First-principles data

Task: estimate the PET-OMat-S (machine-learned potential) result for ordered CdS0.4Se0.6 (I4/mmm).
Answer: cell volume V 452.6 Å³ and number of atoms in the cell 20